First-principles data

Task: estimate the r2SCAN result for ThRh2 [#194].
Answer: hull distance 16 meV/atom, cohesive energy (E_coh) 6.44 eV atom⁻¹, density of states at the Fermi level 0.23 per eV per atom, γ_band 1.62 mJ/(mol K²), density 12.8 g/cm³ and heat of formation with spin-orbit effects included -0.858 eV atom⁻¹

Q: What does r²SCAN+rVV10 give for Bi7Sb3 [#160]?
A: The hull distance is 12 meV/atom, the cohesive energy (E_coh) is 2.62 eV atom⁻¹, the density of states at the Fermi level is 0.09 per eV per atom, the γ_band is 2.1 mJ/(mol K²), the density is 8.88 g/cm³ and the heat of formation with spin-orbit effects included is 0.021 eV atom⁻¹.

Q: What does PET-OMAD-S (machine-learned potential) give for β-SrCN2?
A: The min. optical phonon freq. at Γ (imag. as negative) is 204.5 cm⁻¹, the coefficient of linear expansion at 300 K averaged over the three principal axes is 10.33 ppm/°C, the linear thermal expansion coefficient perpendicular to the c axis at 300 K is 17.55 ppm/°C, the linear expansion coefficient α_∥c at 300 K is -4.106 ppm/°C, the Gruneisen gamma at 300 K is 1.020 and the constant-pressure heat capacity at 300 K is 71.32 J/(mol K).

Q: What does r²SCAN+rVV10 give for Ba2HfSe2S2 [#139]?
A: The isochoric molar heat capacity at 50 K is 79.1 J/(mol K), the isochoric molar heat capacity at 100 K is 128.1 J/(mol K), the isochoric molar heat capacity at 200 K is 157.5 J/(mol K), the isochoric molar heat capacity at 298 K is 165.9 J/(mol K), the isochoric molar heat capacity at 600 K is 172.2 J/(mol K) and the isochoric molar heat capacity at 1000 K is 173.6 J/(mol K).

Q: What does PBEsol+DMFT give for RhPt2Zn [#65]?
A: The Sommerfeld parameter γ is 7.640 mJ/(mol K²).

Task: estimate the r2SCAN result for La3Pt4Zn7 [#12].
Answer: hull distance 23 meV/atom, cohesive energy (E_coh) 3.98 eV atom⁻¹, density of states at the Fermi level 0.51 per eV per atom, γ_band 16.8 mJ/(mol K²), density 10.25 g/cm³ and heat of formation with spin-orbit effects included -0.761 eV atom⁻¹

Task: estimate the r2SCAN result for LaRhSi2 [#166].
Answer: hull distance 25 meV/atom, cohesive energy (E_coh) 5.65 eV atom⁻¹, density of states at the Fermi level 0.40 per eV per atom, γ_band 3.72 mJ/(mol K²) and density 6.38 g/cm³

Q: What does PBEsol+DMFT give for NdFeSi3 [I4mm]?
A: The Sommerfeld parameter γ is 5.295 mJ/(mol K²).

Task: estimate the r²SCAN, quasi-harmonic to first order, at constant pressure, with the electrons' part, if any result for Pd3Cu3Sn2 [#187].
Answer: r2SCAN isobaric heat capacity at 300 K 204.0 J/(mol K)

Task: estimate the r2SCAN result for TiMnSb [#62].
Answer: hull distance 17 meV/atom, cohesive energy (E_coh) 3.87 eV atom⁻¹, density of states at the Fermi level 0.29 per eV per atom, γ_band 2.04 mJ/(mol K²), density 6.78 g/cm³ and heat of formation with spin-orbit effects included -0.385 eV atom⁻¹

Q: What does r2SCAN give for Ti2AlC [#166]?
A: The hull distance is 47 meV/atom, the cohesive energy (E_coh) is 5.89 eV atom⁻¹, the density of states at the Fermi level is 0.31 per eV per atom, the γ_band is 2.88 mJ/(mol K²) and the density is 4.02 g/cm³.
Experimentally, Ti2AlC (MAX phase, P63/mmc) has a Sommerfeld coefficient of 4.6 mJ/(mol K²) (low-temperature heat capacity). Experimentally, Ti2AlC (P63/mmc) has a density of 4.11 g/cm³.

Q: What does r2SCAN give for TaMo3 [P4/mmm]?
A: The min. optical phonon freq. at Γ (imag. as negative) is 128.6 cm⁻¹, the coefficient of linear expansion at 300 K averaged over the three principal axes is 4.905 ppm/°C, the linear thermal expansion coefficient perpendicular to the c axis at 300 K is 4.561 ppm/°C, the linear expansion coefficient α_∥c at 300 K is 5.594 ppm/°C, the Gruneisen gamma at 300 K is 1.569 and the constant-pressure heat capacity at 300 K is 94.84 J/(mol K).

Q: What does r2SCAN give for Tl2Mn2InS6 [#12]?
A: The hull distance is 34 meV/atom, the cohesive energy (E_coh) is 3.50 eV atom⁻¹, the density of states at the Fermi level is 0.34 per eV per atom, the γ_band is 8.8 mJ/(mol K²), the density is 5.41 g/cm³ and the heat of formation with spin-orbit effects included is -0.680 eV atom⁻¹.

Q: What does r²SCAN+rVV10 give for TiTaTe4 [#164]?
A: The hull distance is 19 meV/atom, the cohesive energy (E_coh) is 4.49 eV atom⁻¹, the density of states at the Fermi level is 0.60 per eV per atom, the γ_band is 8.52 mJ/(mol K²), the density is 7.49 g/cm³ and the heat of formation with spin-orbit effects included is -0.606 eV atom⁻¹.

Task: estimate the r2SCAN result for Mg4In7Bi [#12].
Answer: hull distance 80 meV/atom, cohesive energy (E_coh) 2.22 eV atom⁻¹, density of states at the Fermi level 0.37 per eV per atom, γ_band 10.4 mJ/(mol K²), density 6.17 g/cm³ and heat of formation with spin-orbit effects included -0.056 eV atom⁻¹

Q: What does r2SCAN give for AuSn2 with 4/8 substitution of Au atoms by Fe (remark: it fails the test of stability)?
A: The volume change on formation from the elements is -0.592 %, the heat of formation (ΔH_form) is 0.0294 eV/atom and the E(compound) − E(competing phases) is 0.11 eV/atom.